Computed values

Mg(HSO4)2·H2O in P21/c
functional: r2SCAN+rVV10
electron effective mass: 0.54 electron masses

ordered Sr2Zn0.5Cd0.5Si2OS6 in P-4
functional: r2SCAN+D3(BJ)-ATM
electron effective mass: 0.41 electron masses

SrCu2GeS4 in Pmn21
functional: r2SCAN meta-GGA
electron effective mass: 0.25 electron masses

Ca1 Cl5 K2 Na1 in Cmc21
functional: r2SCAN+rVV10
electron effective mass: 0.51 electron masses